## Sm2InGe2 (P4/mbm)
r2SCAN results
ħω_max: 28 meV

## tetragonal Hf2Si (dihafnium silicide) (I4/mcm, tetragonal)
r2SCAN results
ħω_max: 44 meV

## BaPdSn3 (I4mm)
PBEsol + spin-orbit coupling results
ħω_max: 23 meV

## tetragonal HfZn2Sn (P4/mmm, tetragonal)
r2SCAN results
ħω_max: 26 meV